Simulation summary

| crystal | symmetry | system | method | remark | result |
|---|---|---|---|---|---|
| tetragonal CuFSrTe | P4/nmm | electrons | r2SCAN with spin–orbit coupling | - | thermoelectric power (TEP) at 300 K with doping of 1e+18 per cubic centimetre -385 μV/K; thermoelectric power (TEP) at 300 K with doping of 1e+19 per cubic centimetre -196 μV/K; thermoelectric power (TEP) at 300 K with doping of 1e+20 per cubic centimetre -61 μV/K |
| tetragonal As2BaGe2 | P4_2mc | electrons | HSE06 with spin–orbit coupling | - | thermoelectric power (TEP) at 300 K with doping of 1e+18 per cubic centimetre -462 μV/K; thermoelectric power (TEP) at 300 K with doping of 1e+19 per cubic centimetre -269 μV/K; thermoelectric power (TEP) at 300 K with doping of 1e+20 per cubic centimetre -112 μV/K; thermoelectric power (TEP) at 300 K with doping of 1e+21 per cubic centimetre -24 μV/K |
| Tm2O2(CN2) | P-3m1 | electrons | hybrid DFT (HSE06) | - | thermoelectric power (TEP) at 300 K with doping of 1e+18 per cubic centimetre -447 μV/K; thermoelectric power (TEP) at 300 K with doping of 1e+19 per cubic centimetre -254 μV/K; thermoelectric power (TEP) at 300 K with doping of 1e+20 per cubic centimetre -95 μV/K; thermoelectric power (TEP) at 300 K with doping of 1e+21 per cubic centimetre -20 μV/K |
| rhombohedral K4P2Zn | R-3m | electrons | HSE06 with spin–orbit coupling | - | thermoelectric power (TEP) at 300 K with doping of 1e+18 per cubic centimetre -334 μV/K; thermoelectric power (TEP) at 300 K with doping of 1e+19 per cubic centimetre -152 μV/K; thermoelectric power (TEP) at 300 K with doping of 1e+20 per cubic centimetre -41 μV/K |
| trigonal BaBiNbO6 | P-31c | electrons | r2SCAN with spin–orbit coupling | - | thermoelectric power (TEP) at 300 K with doping of 1e+18 per cubic centimetre -532 μV/K; thermoelectric power (TEP) at 300 K with doping of 1e+19 per cubic centimetre -336 μV/K; thermoelectric power (TEP) at 300 K with doping of 1e+20 per cubic centimetre -155 μV/K; thermoelectric power (TEP) at 300 K with doping of 1e+21 per cubic centimetre -26 μV/K |
| rhombohedral B6O18Pb8Zn | R-3 | electrons | HSE06 with spin–orbit coupling | - | thermoelectric power (TEP) at 300 K with doping of 1e+18 per cubic centimetre -674 μV/K; thermoelectric power (TEP) at 300 K with doping of 1e+19 per cubic centimetre -475 μV/K; thermoelectric power (TEP) at 300 K with doping of 1e+20 per cubic centimetre -278 μV/K; thermoelectric power (TEP) at 300 K with doping of 1e+21 per cubic centimetre -88 μV/K |
| orthorhombic Na2O7Si2Zn2 | Ama2 | electrons | HSE06 with spin–orbit coupling | - | thermoelectric power (TEP) at 300 K with doping of 1e+18 per cubic centimetre -392 μV/K; thermoelectric power (TEP) at 300 K with doping of 1e+19 per cubic centimetre -202 μV/K; thermoelectric power (TEP) at 300 K with doping of 1e+20 per cubic centimetre -63 μV/K |
| triclinic HKO10P3Y | P-1 | electrons | r2SCAN with spin–orbit coupling | - | thermoelectric power (TEP) at 300 K with doping of 1e+18 per cubic centimetre -415 μV/K; thermoelectric power (TEP) at 300 K with doping of 1e+19 per cubic centimetre -223 μV/K; thermoelectric power (TEP) at 300 K with doping of 1e+20 per cubic centimetre -75 μV/K |
| orthorhombic Ba(OH)2·3H2O | Pnma | holes | r2SCAN with spin–orbit coupling | The holes are so heavy that they may hop rather than move in bands, which the calculation assumes | thermoelectric power (TEP) at 300 K with doping of 1e+18 per cubic centimetre 764 μV/K; thermoelectric power (TEP) at 300 K with doping of 1e+19 per cubic centimetre 566 μV/K; thermoelectric power (TEP) at 300 K with doping of 1e+20 per cubic centimetre 369 μV/K; thermoelectric power (TEP) at 300 K with doping of 1e+21 per cubic centimetre 180 μV/K |
| arsenopyrite-type RuSSb | - | holes | r2SCAN with spin–orbit coupling | The undoped crystal's own electrons and holes change the coefficient by 10 μV/K or more up to 10¹⁹ per cm³ at 900 K, and the second set's often at heavier doping and lower temperature too. Those values hang on the gap, and on giving electrons and holes the same relaxation time. r2SCAN usually makes a gap too narrow. HSE06 gives these bands a gap of 1.49 eV | thermoelectric power (TEP) at 300 K with doping of 1e+18 per cubic centimetre 636 μV/K; thermoelectric power (TEP) at 300 K with doping of 1e+19 per cubic centimetre 440 μV/K; thermoelectric power (TEP) at 300 K with doping of 1e+20 per cubic centimetre 262 μV/K; thermoelectric power (TEP) at 300 K with doping of 1e+21 per cubic centimetre 116 μV/K |
| orthorhombic AsInSr | Pnma | holes | r2SCAN with spin–orbit coupling | The undoped crystal's own electrons and holes change the coefficient by 10 μV/K or more up to 10²⁰ per cm³ at 300 K, up to 10²⁰ at 600 K and up to 10²⁰ at 900 K, and the second set's often at heavier doping and lower temperature too. Those values, of which some even have their sign reversed, hang on the overlap, and on giving electrons and holes the same relaxation time. r2SCAN can close a real gap. HSE06 gives these bands no gap | thermoelectric power (TEP) at 300 K with doping of 1e+18 per cubic centimetre -10 μV/K; thermoelectric power (TEP) at 300 K with doping of 1e+19 per cubic centimetre -9 μV/K; thermoelectric power (TEP) at 300 K with doping of 1e+20 per cubic centimetre -2 μV/K; thermoelectric power (TEP) at 300 K with doping of 1e+21 per cubic centimetre 13 μV/K |
| AgSCN | C2/c | electrons | r2SCAN with spin–orbit coupling | - | thermoelectric power (TEP) at 300 K with doping of 1e+18 per cubic centimetre -564 μV/K; thermoelectric power (TEP) at 300 K with doping of 1e+19 per cubic centimetre -367 μV/K; thermoelectric power (TEP) at 300 K with doping of 1e+20 per cubic centimetre -181 μV/K; thermoelectric power (TEP) at 300 K with doping of 1e+21 per cubic centimetre -65 μV/K |